Simulation summary

When ordered AuCuAl<sub>1.5</sub>In<sub>0.5</sub>Te<sub>4</sub> [C2] is calculated with CAM-B3LYP (remark: doubtful: it includes the strain energy of another functional's geometry), the enthalpy of mixing ΔH<sub>mix</sub> from the I-4 end members AuCuIn<sub>2</sub>Te<sub>4</sub> and AuCuAl<sub>2</sub>Te<sub>4</sub> is 4.687 meV atom⁻¹.